Task: estimate the r2SCAN result for Y₂Pd₂Cu (No. 71).
Answer: unit cell volume (Z = 2) 201.4 Å³ and volume per atom 20.14 Å³

Q: What does r2SCAN+rVV10 give for CaPd₅ (No. 191)?
A: The unit cell volume (Z = 1) is 105.9 Å³.